{"formula": "rhombohedral TaAgCl6", "sg": "R-3, no. 148", "case": "at a pressure of 0.5 GPa", "xc": "HSE06", "lowest zone-center optical phonon frequency (negative if imaginary) [cm-1]": 36.53}
{"formula": "orthorhombic OsTeSe", "sg": "Pmn2_1, no. 31", "xc": "PET-OMat-S (machine-learned potential)", "lowest zone-center optical phonon frequency (negative if imaginary) [cm-1]": 97.32, "lattice thermal conductivity at 300 K, averaged over x, y and z [W m⁻¹ K⁻¹]": 18.06, "mean phonon thermal conductivity κph at 300 K, excluding phonon-isotope scattering [W m⁻¹ K⁻¹]": 19.10}
{"formula": "hexagonal Au2Cr", "sg": "P6_3/mmc, no. 194", "xc": "HSE06", "remark": "not the ground state", "lowest zone-center optical phonon frequency (negative if imaginary) [cm-1]": 33.50}
{"formula": "rhombohedral AlGa3InN5", "sg": "R3m, no. 160", "case": "(0001) biaxial strain, ε = +1.6%", "xc": "PET-OMat-S (machine-learned potential)", "lowest zone-center optical phonon frequency (negative if imaginary) [cm-1]": 72.51}
{"formula": "tetragonal ZnCo2Sc3", "sg": "P4/mmm, no. 123", "xc": "PET-OMat-S (machine-learned potential)", "remark": "not the ground state", "lowest zone-center optical phonon frequency (negative if imaginary) [cm-1]": 95.06}
{"formula": "trigonal Al3Fe2", "sg": "P-3m1, no. 164", "xc": "PET-OMat-S (machine-learned potential)", "remark": "not the ground state", "lowest zone-center optical phonon frequency (negative if imaginary) [cm-1]": 109.2}
{"formula": "tetragonal FeTa3", "sg": "P4/mmm, no. 123", "xc": "r2SCAN", "lowest zone-center optical phonon frequency (negative if imaginary) [cm-1]": 109.0}
{"formula": "FeAl3", "sg": "P42/mnm", "case": "on the lattice of FeIn3", "xc": "PBEsol", "lowest zone-center optical phonon frequency (negative if imaginary) [cm-1]": 91.23}
{"formula": "monoclinic Pt3SnS8", "sg": "C2/m, no. 12", "xc": "rVV10", "lowest zone-center optical phonon frequency (negative if imaginary) [cm-1]": 32.58}
{"formula": "Au2GeSe3", "sg": "P31m", "xc": "PET-MAD-S 1.6 (machine-learned potential)", "lowest zone-center optical phonon frequency (negative if imaginary) [cm-1]": -34.18}
{"formula": "hexagonal tungsten silicide", "sg": "P6_222, no. 180", "case": "under uniaxial strain of -0.5% in the [1-100] direction", "xc": "MACE-MPA-0 (machine-learned potential)", "lowest zone-center optical phonon frequency (negative if imaginary) [cm-1]": 122.1}
{"formula": "Zr4NbN4", "sg": "I4/m", "xc": "PBEsol", "lowest zone-center optical phonon frequency (negative if imaginary) [cm-1]": 177.9}
{"formula": "CoSi", "sg": "Pnma", "case": "+2.4% biaxial strain in the (001) plane, other dimensions held", "xc": "HSE06", "lowest zone-center optical phonon frequency (negative if imaginary) [cm-1]": -238.7}
{"formula": "tetragonal GaCo2Ti3", "sg": "P4/mmm, no. 123", "xc": "HSE06", "lowest zone-center optical phonon frequency (negative if imaginary) [cm-1]": 90.87}
{"formula": "rhombohedral Sn2VS6", "sg": "R-3, no. 148", "xc": "r2SCAN+D3(BJ)", "lowest zone-center optical phonon frequency (negative if imaginary) [cm-1]": -145.0}
{"formula": "monoclinic GaInAg2Se2Te2", "sg": "C2, no. 5", "case": "(001) biaxial strain, ε = +2%", "xc": "r2SCAN", "lowest zone-center optical phonon frequency (negative if imaginary) [cm-1]": 23.39}
{"formula": "NaLi4NBr2", "sg": "R-3m", "xc": "MACE-MPA-0 (machine-learned potential)", "lowest zone-center optical phonon frequency (negative if imaginary) [cm-1]": 67.13}
{"formula": "NaCuC2", "sg": "P4/mmm", "xc": "r2SCAN+D4", "lowest zone-center optical phonon frequency (negative if imaginary) [cm-1]": 100.3}
{"formula": "TiPd4", "sg": "I4/m", "xc": "PET-MAD-S 1.6 (machine-learned potential)", "lowest zone-center optical phonon frequency (negative if imaginary) [cm-1]": 115.9}
{"formula": "In2Al3As3P2", "sg": "R3m", "xc": "r2SCAN+D4", "lowest zone-center optical phonon frequency (negative if imaginary) [cm-1]": 43.05, "mean high-frequency relative permittivity": 8.738, "long-wavelength refractive index n∞ averaged over polarisation directions": 2.956}
{"formula": "RuZn2Ga", "sg": "P63/mmc", "xc": "PBEsol", "lowest zone-center optical phonon frequency (negative if imaginary) [cm-1]": 63.44, "300 K lattice-scattering resistivity in the basal plane [micro-ohm cm]": 26.70, "phonon-limited resistivity along the c axis at 300 K [micro-ohm cm]": 46.71, "λ": 0.652, "mean free path of electrons at 300 K [nm]": 4.170}
{"formula": "orthorhombic SnGe2SiO8", "sg": "Cmmm, no. 65", "xc": "PBEsol", "lowest zone-center optical phonon frequency (negative if imaginary) [cm-1]": 147.8, "mean high-frequency relative permittivity": 4.239, "long-wavelength refractive index n∞ averaged over polarisation directions": 2.059}
{"formula": "rhombohedral ScSn2SbS5", "sg": "R3m, no. 160", "xc": "r2SCAN+rVV10", "lowest zone-center optical phonon frequency (negative if imaginary) [cm-1]": 23.46}
{"formula": "orthorhombic ordered Cs0.5Rb0.5Te", "sg": "Pmc2_1, no. 26", "xc": "HSE06", "lowest zone-center optical phonon frequency (negative if imaginary) [cm-1]": 26.54}
{"formula": "monoclinic Al2GaInN3Sb", "sg": "Pm, no. 6", "case": "using the InGaAl2N3As cell parameters", "xc": "PET-MAD-S 1.6 (machine-learned potential)", "lowest zone-center optical phonon frequency (negative if imaginary) [cm-1]": 53.36}
{"formula": "trigonal Zn2CdTe3", "sg": "P3m1, no. 156", "case": "at a pressure of 1.5 GPa", "xc": "r2SCAN", "lowest zone-center optical phonon frequency (negative if imaginary) [cm-1]": 29.47}
{"formula": "CdZn5S4Se2", "sg": "P3m1", "case": "+3.38% shear strain between [11-20] and [1-100]", "xc": "Stillinger-Weber (force field)", "lowest zone-center optical phonon frequency (negative if imaginary) [cm-1]": 40.07}
{"formula": "tetragonal GeSn4SeTe4", "sg": "I4mm, no. 107", "xc": "PET-OMAD-S (machine-learned potential)", "lowest zone-center optical phonon frequency (negative if imaginary) [cm-1]": -71.23}
{"formula": "trigonal ordered ZnS0.5Te0.5", "sg": "P3m1, no. 156", "case": "(11-20) biaxial strain, ε = +2.4%", "xc": "Stillinger-Weber (force field)", "lowest zone-center optical phonon frequency (negative if imaginary) [cm-1]": 28.54}
{"formula": "monoclinic Ag2Au3", "sg": "C2/m, no. 12", "case": "(001) biaxial strain, ε = -2.4%", "xc": "PBEsol", "lowest zone-center optical phonon frequency (negative if imaginary) [cm-1]": 55.06}
{"formula": "orthorhombic Al2InAs3", "sg": "Imm2, no. 44", "case": "at a pressure of 2 GPa", "xc": "r2SCAN", "lowest zone-center optical phonon frequency (negative if imaginary) [cm-1]": 69.32, "lattice thermal conductivity at 300 K, averaged over x, y and z [W m⁻¹ K⁻¹]": 27.20, "mean phonon thermal conductivity κph at 300 K, excluding phonon-isotope scattering [W m⁻¹ K⁻¹]": 27.25}
{"formula": "GaAlIn2NAs3", "sg": "Pmm2", "xc": "PBEsol", "lowest zone-center optical phonon frequency (negative if imaginary) [cm-1]": 49.18}